{"compound": "PtNi₃Cr", "space_group": "C2/m", "method": "r2SCAN + spin-orbit coupling", "m_orb(Cr) for M ∥ [−0.05 0 1] [μB]": 0.039, "m_orb(Pt) for M ∥ [−0.05 0 1] [μB]": 0.028, "Cr orbital moment for magnetization along the b axis [μB]": 0.011, "Pt orbital moment for magnetization along the b axis [μB]": 0.041}
{"compound": "NiRh4Zn2Sn", "space_group": "P4/mmm", "method": "r2SCAN + spin-orbit coupling", "mL(Ni) with spins along the c direction [μB]": 0.100, "m_orb(Ni) for M ∥ a [μB]": 0.096}